DFT results

Calculations on BFeGaO₁₂P₃ [P6₃, No. 173] with r2SCAN+U yield a net moment per formula unit of 0.00 μB. With r2SCAN+U+rVV10, we obtain for the chromium fluoride CrF₂ [Pca2₁, No. 29] a net moment of 4.00 μB/formula unit. Calculations on Ba2HfTe2Se2 [Pnma] with r2SCAN+rVV10 yield a magnetic moment of 0.00 μB per formula unit. With DFT (r2SCAN), we obtain for Ba₂O₆SbTb [Fm3̄m, No. 225] (remark: 4f moments left out) a total magnetic moment per formula unit of 0.00 μB.